Simulation summary

formula; symmetry; system; theory; remark; electron effective mass m* [m_0]
Te₂O₅; P2₁; -; r²SCAN; -; 1.15
BAlPSb; P3m1; -; GGA-PBEsol; -; 0.26
InBPSb; R3m; -; vdW-DF-C09; -; 0.33
GaBAs2; R3m; -1.5% uniaxial strain along [0001]; GGA-PBEsol; doubtful: the gap is so narrow that the bands may be inverted; 0.14
AlZn₄PS₄; I4̄; -; r²SCAN; -; 0.21
antifluorite Rb2S; Fm-3m; +0.8% biaxial strain in the (001) plane; MS2; -; 0.37
ZnBeS₂; P3m1; uniaxial strain ∥ [0001]: +3%; GGA-PBEsol; doubtful; 0.49
rock-salt SrSe; Fm3̄m; uniaxial strain ∥ [110]: -2.4%; DFT-LDA; doubtful; 0.34
rock-salt MgS; Fm-3m; at 10 GPa; revTPSS; -; 0.35
Ti₂PbSrO₆; Amm2; ε_biax = -3% in the (001) plane, all other strains zero; GGA-PBEsol; doubtful; 0.66
YScGaN3; P3m1; -1.5% biaxial strain in the (0001) plane; mBJ; -; 0.44
In₃GaZn₂O₈; Cm; -; mBJ; -; 0.31